Calculated properties

hexagonal TlBr₂I (P6₃/mmc) by DFT-PBEsol -> volume of the conventional unit cell (Z = 2) 379.5 Å³
trigonal CdH₂O₂ (P-3m1) by DFT (LDA) -> conventional cell volume (Z = 1) 46.53 Å³